Pb2CdO2Br2 (C2/m), at 600 K; r2SCAN+rVV10; median heat-carrier MFP: 9.5 nm; median group velocity v_g of the heat carriers: 1.5 km s⁻¹; median heat-carrier lifetime: 5.4 ps
monoclinic MoAl₄ intermetallic (Cm, No. 8), at 600 K; DFT (r2SCAN); median heat-carrier MFP: 8.7 nm; median group velocity v_g of the heat carriers: 3.6 km s⁻¹; median heat-carrier lifetime: 2.4 ps
IrSn2 (Fm-3m), at 600 K; DFT (r2SCAN); median heat-carrier MFP: 6.3 nm; median group velocity v_g of the heat carriers: 1.7 km s⁻¹; median heat-carrier lifetime: 3.1 ps
monoclinic sodium lithium lead oxide (Na₃LiPb₂O₆) (C2/m, No. 12), at 300 K; DFT (r2SCAN); median heat-carrier MFP: 21 nm; median group velocity v_g of the heat carriers: 2.7 km s⁻¹; median heat-carrier lifetime: 6.7 ps
rhombohedral zinc manganese aluminum sulfide (Zn₂MnAl₃S₈) (R3̄m, No. 166), at 300 K; DFT (r2SCAN); median heat-carrier MFP: 78 nm; median group velocity v_g of the heat carriers: 3.8 km s⁻¹; median heat-carrier lifetime: 20 ps
tetragonal barium gallium telluride (BaGa₂Te₄) (P4/nbm, No. 125), at 600 K; r2SCAN+rVV10; median heat-carrier MFP: 19 nm; median group velocity v_g of the heat carriers: 1.5 km s⁻¹; median heat-carrier lifetime: 11 ps
monoclinic BaLiBO₃ (P2₁/c, No. 14), at 300 K; DFT (r2SCAN); median heat-carrier MFP: 17 nm; median group velocity v_g of the heat carriers: 2.5 km s⁻¹; median heat-carrier lifetime: 6.1 ps